DFT results

Within r2SCAN meta-GGA, K2Zn5As4 (Cmcm, orthorhombic) is found to have a unit-cell volume of 944.7 Å³ and a number of formula units Z of 4.